Calculated properties

DFT (r2SCAN) run on Sr2Ag2In (space group C2/c) finished: colour CIELAB (L*) = 85, colour CIELAB (a*) = -2, colour CIELAB (b*) = 5, colour CIELAB (C*) = 5
DFT (r2SCAN) run on Al3TiZr5 (space group P6_3/mcm) finished: mean Bader charge (Zr) = 0.69 e, mean Bader charge (Ti) = 0.52 e, mean Bader charge (Al) = -1.32 e